DFT results

r2SCAN gives Ba4SbICl4 (space group Cm) (+1% uniaxial strain along [010]) a longest Ba bond length in the first coordination shell of 3.785 Å.